Calculated properties

tetragonal CaLa4Zn5 (space group P4/mmm, tetragonal) | DFT (r2SCAN) | plasma frequency: 3.65 eV | rms Fermi velocity: 4.13 ×10⁵ m/s | resistivity times mean free path: 17.7 ×10⁻¹⁶ Ω m² | lowest plasma frequency: 3.23 eV | highest plasma frequency: 3.84 eV | resistivity times mean free path along best axis: 15.5 ×10⁻¹⁶ Ω m²
trigonal ordered Ba0.5Ca0.5AuAl (space group P-3m1, trigonal) | DFT (r2SCAN) | plasma frequency: 4.38 eV | rms Fermi velocity: 5.24 ×10⁵ m/s | resistivity times mean free path: 15.4 ×10⁻¹⁶ Ω m² | lowest plasma frequency: 1.45 eV | highest plasma frequency: 5.27 eV | resistivity times mean free path along best axis: 10.8 ×10⁻¹⁶ Ω m²
orthorhombic Mn6CoRu (space group Cmmm, orthorhombic) | DFT (r2SCAN) | plasma frequency: 2.99 eV | rms Fermi velocity: 3.63 ×10⁵ m/s | resistivity times mean free path: 21.7 ×10⁻¹⁶ Ω m² | lowest plasma frequency: 2.76 eV | highest plasma frequency: 3.18 eV | resistivity times mean free path along best axis: 19.4 ×10⁻¹⁶ Ω m²
monoclinic MnFeRuGa (space group Cm, monoclinic) | DFT (r2SCAN) | plasma frequency: 2.12 eV | rms Fermi velocity: 2.40 ×10⁵ m/s | resistivity times mean free path: 28.1 ×10⁻¹⁶ Ω m² | lowest plasma frequency: 1.18 eV | highest plasma frequency: 3.14 eV | resistivity times mean free path along best axis: 13.3 ×10⁻¹⁶ Ω m²